crystal & space group & functional & result \\
\hline
iridium monoboride & P-6m2 & r2SCAN+rVV10 & E_form -0.20 eV per atom \\
Li3Ca4RhN4 & Pm & r2SCAN & magnetization M 0.00 Bohr magnetons per atom \\